DFT results

CoPt2Cu in P4/mmm
functional: PBEsol+DMFT
computed VBM–CBM gap: 0.0 eV

Pnma SnSe(100) with a F-43m ZnSe(111)B overlayer, fit 2
functional: r²SCAN+rVV10
W_sep: 0.526 J/m2
shortest interatomic distance across the interface: 2.45 Å
interface dipole (ID): 0.944 eV

ScBiSb2Se6 in Cm
functional: rVV10
remark: doubtful
hole effective mass (harmonic mean over directions): 0.382 m_0

Zr2TiC3 in No. 164
functional: r²SCAN
n(Zr 4d) per atom summed over filled states: 2.8
n(Ti 3d) per atom summed over filled states: 2.6
n(C 2p) per atom summed over filled states: 3.3
occupied C 2p band centre relative to EF: -2.70 eV